Computed values

r²SCAN+rVV10 predicts that RbCuI2Br6 (P-1) has a volume of the unit cell of 345.7 Å³ and a number of atoms in the cell of 10.